DFT results

crystal, space group, method, remark, result
In₂Au, P4/mmm, r2SCAN, -, cell volume V (3 atoms) 69.53 Å³; volume per atom 23.18 Å³
RuMn, R-3m, HSE06, not the ground state; doubtful, "conventional cell volume (hexagonal axes, Z = 6) 143.6 Å³"
PtSrO₂, Pmmm, r2SCAN, -, unit cell volume (Z = 1) 57.28 Å³; volume per atom 14.32 Å³
K3ScCl6, R-3, PET-OMat-S (machine-learned potential), -, "unit cell volume (hexagonal axes, 30 atoms) 951.7 Å³"
CoIr, R-3m, PET-OMat-S (machine-learned potential), not the ground state, "conventional cell volume (hexagonal axes, Z = 3) 77.45 Å³"
K4CrMoO8, P21/m, r2SCAN, -, unit-cell volume (Z = 2) 490.3 Å³
CaSrP₄, C2, HISS+SOC, -, unit cell volume (12 atoms) 273.4 Å³
CuCsSe, P2₁/m, HSE06, -, unit cell volume (Z = 2) 227.0 Å³
Y₃O₄Cl, P4/mmm, MACE-MPA-0 (machine-learned potential), -, cell volume V (Z = 1) 140.7 Å³
HgLi₂Se₂, C2/m, r2SCAN+rVV10, -, unit cell volume (Z = 2) 221.8 Å³
Sr₂PbO₄ (strontium orthoplumbate), Pbam, r2SCAN+rVV10, -, cell volume V 217.3 Å³; number of atoms in the cell 14
HgWO4, Cmcm, r2SCAN, -, unit cell volume 325.5 Å³; number of atoms in the cell 24
SbTaP₂I₂, P-6m2, PBE+D3(BJ), -, volume of the conventional unit cell 159.3 Å³; number of atoms in the cell 6
SnK₂F₄, I4/mmm, PBEsol, -, unit cell volume (14 atoms) 290.9 Å³; volume per atom 20.78 Å³
In₂TeSe, R3m, PBE+D3(BJ), -, "unit cell volume (hexagonal axes, 12 atoms) 382.8 Å³; volume per atom 31.90 Å³"
Zn₇Mg₂Sr₃, C2/m, r2SCAN, -, unit-cell volume 520.3 Å³; number of atoms in the cell 24
tetragonal Na3SbS4, P-421c, r2SCAN+rVV10, -, cell volume 363.0 Å³; number of atoms in the cell 16
HfZr₂CN₂, P3m1, SevenNet-l3i5 (machine-learned potential), -, unit cell volume 148.7 Å³; number of atoms in the cell 12; volume per atom 12.39 Å³
TiAsTe₄, Cm, vdW-DF-cx, -, unit cell volume (24 atoms) 634.3 Å³
K₄H₃Br, Pm-3m, PET-OMAD-S (machine-learned potential), -, unit cell volume (Z = 1) 224.8 Å³
Ag₃ZrS₄, P-43m, PBEsol, -, unit cell volume (Z = 1) 214.9 Å³
Ru₄Zr₂HfGe₄, Immm, HSE06, -, unit-cell volume 358.1 Å³; number of atoms in the cell 22
CdO, P63mc, r2SCAN, -, cell volume V 326.2 Å³; number of formula units Z 10
ZrBi₃LiNa₂S₈, C2/m, r2SCAN, -, unit cell volume (30 atoms) 720.4 Å³
Bi₄PbHg₃Li₂, P4/mmm, r2SCAN+rVV10, -, unit cell volume 264.6 Å³; number of formula units Z 1
FeMgLiH₇, Pmn2₁, r2SCAN, -, cell volume 137.4 Å³; number of atoms in the cell 20; volume per atom 6.870 Å³
MgZnO2, P-4m2, PBEsol, -, volume of the conventional unit cell 94.75 Å³; number of formula units Z 2
Sn₂InAg, P4/mmm, r2SCAN, -, cell volume (Z = 1) 97.39 Å³
GaAu₂Y₃Mg₃, P-62m, r2SCAN, -, volume of the unit cell 204.1 Å³; number of formula units Z 1
PdGd, Cmcm, PET-OMat-S (machine-learned potential), -, cell volume V (8 atoms) 187.5 Å³; volume per atom 23.43 Å³
BaSrSn2O4, P21, PBEsol, -, unit cell volume 293.9 Å³; number of atoms in the cell 16
Al₄Cu₅Co, P3m1, HSE06, "doubtful: the run may have ended in a false, metastable or unconverged electronic or spin state", cell volume 135.7 Å³; number of formula units Z 1; volume per atom 13.57 Å³